When Pb2CdW6S14Cl14 (R-3, No. 148) is calculated with HSE06+D3, the calculated energy gap is 2.48 eV. We ran r²SCAN on CaSc2Ni9 (R-3m, No. 166) and found that its plasma frequency is 3.04 eV, its rms electron group velocity at EF is 2.58 ×10⁵ m/s, its ρ·λ is 15.1 ×10⁻¹⁶ Ω m², its minimum plasma energy ħω_p is 2.33 eV, its maximum plasma energy ħω_p is 3.34 eV and its product of bulk resistivity and mean free path (ρ0λ) along the optimal axis is 13.2 ×10⁻¹⁶ Ω m². We ran HSE on AuSeO3 (P-1, No. 2) and found that its calculated energy gap is 2.29 eV. We ran r2SCAN+rVV10 on amorphous silicon aluminum phosphorus oxide (Al/(Si+Al+P) = 0.3, P/(Si+Al+P) = 0.3) (remark: a learned potential made the glass) and found that its harmonic phonon specific heat at 500 K is 0.969 kJ/(kg K) and its harmonic phonon specific heat at 600 K is 1.03 kJ/(kg K). We ran r2SCAN+rVV10 shifted to the HSE06 gap on C28H22N2Nd2O18 (P-1) and found that its static refractive index n(0) is 1.80, its electronic part of the relative permittivity (εel) is 3.24, its refractive index n (λ = 589 nm) is 1.86, its double refraction at long wavelengths is 0.327, its birefringence Δn at 589 nm is 0.396 and its νd is 19. We ran r²SCAN on La2Ni5Zn2 (R-3m) and found that its product of resistivity and electron mean free path along the least favourable axis is 22.1 ×10⁻¹⁶ Ω m². We ran r2SCAN with HSE06 band edges on V_O in Hf3O3N2 (Cm, No. 8) (site 2a: 0.81 0 0.32) (remark: further charges may be stable) and found that its ZPL energy for electron capture by the +2 charge state is 2.32 eV, its relaxation energy E_rel (electron capture, initial charge +2) is 0.91 eV, its average phonon energy for electron capture in charge state +2 is 47 meV, its Huang–Rhys factor (lower bound) for electron capture in the +2 charge state is 19.4, its configuration-coordinate crossing-point barrier for electron capture by the +2 charge state is 0.55 eV and its PL band maximum ħω_max for radiative capture of a CBM electron in charge state +2 is 1.41 eV. When BaMnRuO6 (P312, No. 149) is calculated with r2SCAN+U, the hole effective mass mh* in the (001) plane is 0.76 m0 and the effective hole mass along the crystallographic c axis is 4.1 m0. We ran r²SCAN on Y2B5 (P21/c, No. 14) and found that its CIE L* is 71, its color coordinate a* is 0.00, its CIELAB yellow-blue coordinate b* is 2 and its colour coordinate C* (CIELAB) is 2. We ran r²SCAN on delafossite EuCuO2 and found that its modulus of rigidity (G) is 27.4 GPa, its elastic modulus is 75.8 GPa, its ν is 0.38, its density ρ is 6.28 g/cc, its bulk modulus B is 104 GPa and its A^U is 3.9. We ran r2SCAN+rVV10 on C10H14N4S2 (P21/c, No. 14) and found that its electron effective mass m* is 3.10 m0. When CuCoIrS4 (Imma) is calculated with HSE, the calculated energy gap is 0.00 eV. We ran r2SCAN+rVV10 on C16H12CoN2O6 (P21/c, No. 14) and found that its convex hull distance ΔE_hull is 214 meV per atom, its cohesive energy is 5.28 eV per atom and its density ρ is 1.78 g/cc. We ran r2SCAN+rVV10 on the (011) surface of RbHg2Cd2As3 (Pmmm, No. 47) and found that its surface energy γ is 0.37 J m⁻². When Sn2PtSe3S3 (P1) is calculated with r²SCAN (remark: doubtful: it includes the strain energy of another functional's geometry), the heat of formation is -0.49 eV per atom. When Na2ZrBr6 (R-3, No. 148) is calculated with HSE, the calculated minimum direct band gap is 3.90 eV and the calculated Eg^SOC is 3.72 eV. We ran HSE on Mg on Cu's site in YCuW2O8 (P-1) (remark: further charges may be stable) and found that its ε(+/0) − Ev is 1.90 eV and its Ec − ε(+/0) is 0.47 eV. We ran r²SCAN on Ti4VIn3 (P4/mmm, No. 123) and found that its number of electrons in occupied 3d states per Ti atom is 2.9, its occupied Ti 3d band centre relative to EF is -1.34 eV, its number of electrons in occupied 3d states per V atom is 4.0, its occupied V 3d band centre relative to EF is -1.17 eV, its number of electrons in occupied 5s states per In atom is 1.1 and its occupied In 5s band centre relative to EF is -6.31 eV. We ran HSE on Ba2CrWO6 (I4/mmm, No. 139) and found that its calculated minimum direct band gap is 2.23 eV and its calculated Eg^SOC is 1.69 eV. When SrGeF (R-3m) (at 600 K) is calculated with r²SCAN, the third-order anharmonic force in classically sampled thermal configurations as a percent of the harmonic force is 27, the percentage contribution of four-phonon processes to the scattering of heat-carrying phonons is 11 and the coherence contribution to lattice thermal conductivity in percent is 8. We ran r2SCAN with hybrid band edges on a 4H-SiC channel with an amorphous Al0.8Sr0.2O1.4 dielectric (remark: a learned potential made the glass) and found that its valence band offset (hole barrier) is 2.85 eV. When K2CaSn2S4 (C2/m, No. 12) is calculated with N12-SX, the calculated energy gap is 1.75 eV. We ran r2SCAN+rVV10 on Sr6Bi2PN (P21/c, No. 14) and found that its volume per atom is 32.4 Å3/atom. We ran r²SCAN on Zr2ZnIn3 (Cmmm) and found that its lowest principal value of ρe-ph at 300 K from r2SCAN with any correction for spin-orbit interaction is 14.50 μΩ cm. When a freestanding sheet of HfSn2PtSe8 (Cm, No. 8) (2-layer) is calculated with r2SCAN+D3(BJ), the cleavage energy Ecl is 0.34 J m⁻². We ran r2SCAN+U on Fr2RbPuCl6 (Fm-3m, No. 225) and found that its convex hull distance ΔE_hull is 10 meV per atom and its density ρ is 4.18 g/cc. We ran r²SCAN on Ca3SnPb2Te6 (C2/m, No. 12) and found that its orientationally averaged effective hole mass (harmonic average) is 0.117 m0 and its mixing energy relative to CaSnTe2 and CaPbTe2 in the P4/mmm structure is 0.581 meV per atom. We ran HSE on the Si_Ga–V_O center in monoclinic Ga2O3 (remark: Si_Ga–v_O(+3) has rearranged away from the named sites) and found that its pairing energy for Fermi level at the host's own trapped hole's level (energy cost of separating the pair) is -0.53 eV and its pairing energy for Fermi energy at mid-gap (energy cost of separating the pair) is -0.53 eV. We ran EAM (force field) on TiCo2Al2 (R3m) (remark: doubtful: it relaxed to a cell whose proportions differ from the given one's by over 8%) and found that its lowest q = 0 optical phonon frequency ν_opt (minus sign if imaginary) is 67.28 cm⁻¹. We ran r²SCAN on SrCo3 (R-3m, No. 166) (constrained to the SrCu3 lattice) and found that its electronic density of states near the Fermi level (within about 0.2 eV) is 0.514 states/eV per atom, its average electron speed at the Fermi level is 4.964 10⁵ m/s, its spin polarization near EF is -39.24 % and its largest atomic spin magnetic moment is 1.860 Bohr magnetons. We ran r²SCAN on YMgAu2 (P4/mmm, No. 123) and found that its total DOS at the Fermi energy calculated with SOC is 0.45 per eV per atom. When Sc6IrAg5 (Immm, No. 71) is calculated with r²SCAN, the volume per atom is 19.3 Å3/atom.